r²SCAN, harmonic, at constant volume predicts that ZrVMo (Imma) has an isochoric heat capacity at 298 K from r2SCAN harmonic lattice dynamics of 69.9 J/(mol K).